First-principles data

Formula	Functional	Valence offset (film less substrate) [eV]	Conduction offset (film less substrate) [eV]
cubic GaP(110)/tetragonal CuAlS₂(110)	r2SCAN+rVV10 with HSE06 band edges	0.656	-0.267